Computed values

perovskite gadolinium scandium oxide; GGA-PBE; spin moment of Gd 6.79 μB